Sb3Se4 in C2/m by r²SCAN+rVV10 -> interband ε2 (3 eV) 21, interband ε2 (5 eV) 4.1
NaV4O8 in Cm by r²SCAN+U -> theoretical band gap with all the Na removed 0.80 eV
Ir<sub>3</sub>InNa<sub>4</sub>S<sub>8</sub> in R-3m, #166 by r²SCAN -> theoretical band gap 1.40 eV
CaMg4In5 in P4/mmm by r²SCAN (remark: elastically unstable) -> elastic constant (C11) 43.2 GPa, elastic constant (C12) 47.7 GPa, elastic constant (C13) 34.2 GPa, elastic constant (C33) 74.3 GPa, elastic constant (C44) 21.7 GPa, elastic constant (C66) 21.3 GPa
NaBC in P-6m2, #187 by HSE -> shear modulus (Hill average) 114.9 GPa, Young's modulus (Hill average) 272.4 GPa, elastic constant C11 517.3 GPa, elastic constant C12 78.27 GPa, elastic constant C13 1.32 GPa, elastic constant C33 229.6 GPa
Cd<sub>3</sub>NaFr<sub>4</sub>F<sub>12</sub> in Im-3m, #229 by r²SCAN -> nearest neighbours (Cd–F) 2.14 Å, nearest neighbours (Na–F) 2.38 Å, nearest neighbours (Fr–F) 3.19 Å
Cd<sub>2</sub>PbSe<sub>3</sub> in C2/c, #15 by GGA-PBEsol -> volume 24.2 Å³ per atom
W<sub>2</sub>VGeSi<sub>5</sub>(010) in Fmm2, #42, 6.8 Å thick film by PET-MAD-S 1.6 (machine-learned potential) -> surface energy 2.35 J/m²
Ga<sub>4</sub>Cu<sub>4</sub>Sr<sub>3</sub> in Immm, #71 by r²SCAN -> nearest neighbours (Cu–Ga) 2.46 Å, nearest neighbours (Sr–Cu) 3.26 Å
FeB-type HfB in Pnma by Eliashberg theory (on r²SCAN's linear response, with PBEsol's spin-orbit correction) -> Sommerfeld coefficient γ in r2SCAN, with any correction for spin-orbit coupling 2.38 mJ/(mol K²), superconducting temperature by anisotropic Eliashberg theory in r2SCAN, with any correction for spin-orbit coupling 0.1 K, electron-phonon coupling λ 0.35, superconducting temperature by isotropic Eliashberg theory in r2SCAN, with any correction for spin-orbit coupling 0.1 K, London penetration depth without defects in r2SCAN, with any correction for spin-orbit coupling 48 nm, coherence length without defects in r2SCAN, with any correction for spin-orbit coupling 4597 nm
Sn<sub>4</sub>Fe<sub>3</sub>V<sub>3</sub> in C2/m, #12 by r²SCAN (remark: the magnetic order is undecided) -> largest atomic moment 2.63 μB, magnetisation 0.00 T, size of the spin polarisation at Fermi level 0.00 %
Nb2Ru5ZnB2 in P4/mbm by r²SCAN -> quadrupole coupling size (Zn) 1.29 MHz, highest NQR line (Zn) 0.386 MHz, field gradient Vzz (B) 0.28 ×10²¹ V/m², field gradient's asymmetry (B) 0.14, quadrupole coupling size (B) 0.277 MHz, highest NQR line (B) 0.139 MHz
Ti<sub>2</sub>PaNa<sub>3</sub>Te<sub>6</sub> in C2/m, #12 by r²SCAN+rVV10 -> states at the Fermi level 0.11 per eV per atom
Nb<sub>3</sub>LaO<sub>9</sub> in C2, #5 by r²SCAN -> field gradient Vzz (La) 2.34 ×10²¹ V/m², field gradient's asymmetry (La) 0.63, quadrupole coupling size (La) 11.6 MHz, highest NQR line (La) 2.39 MHz
Nb5NiAl2 in I4/mcm, spin-orbit: if heavy by r²SCAN with the coupling to phonons -> Sommerfeld coefficient γ in r2SCAN, with any correction for spin-orbit coupling 19.37 mJ/(mol K²)
Pt<sub>6</sub>RhMo in C2/m, #12 by r²SCAN -> mean interband ε2 from 800 to 2500 nm 112